Calculated properties

According to PBEsol, MnCo₅Zn₆ in Cmmm has a conventional cell volume (24 atoms) of 277.8 Å³ and a volume per atom of 11.57 Å³.
At the r2SCANh level, BiTaO₄ in Pnna shows a unit cell volume (24 atoms) of 330.7 Å³ and a volume per atom of 13.78 Å³.